When the (010) face of Sm3Ru2Ga3 (Cmcm, #63) is calculated with r²SCAN, the r²SCAN adsorption energy E_ads of molecularly adsorbed CH4 is -0.20 eV.